Calculated properties

r2SCAN+rVV10 predicts that CaMg<sub>5</sub>Sb<sub>4</sub> (space group P-3m1) has a mean phonon frequency (Ca) of 149 cm-1, a mean phonon frequency (Mg) of 203 cm-1 and a mean phonon frequency (Sb) of 103 cm-1.